Calculated properties

## HfV2C2N [P3m1]
PET-OMat-S (machine-learned potential) results
minimum optical phonon frequency ω_min at the Γ point (imaginary modes negative): 114.8 cm-1